Crystal; Space group; Method; Result
Rb₃Co₄O₈; C2; r²SCAN+U; "conventional cell volume (30 atoms) 520.2 Å³; volume per atom 17.34 Å³"
PaCCl; P4/nmm; r²SCAN+rVV10; "conventional cell volume (Z = 2) 109.0 Å³; volume per atom 18.17 Å³"
Fe₆CGe₂; P6̄2m; MACE-MPA-0 (machine-learned potential); "conventional cell volume 98.70 Å³; number of formula units Z 1"
ZnMn₂MoO₆; R3; r²SCAN+U+rVV10; conventional cell volume (hexagonal axes, Z = 3) 332.7 Å³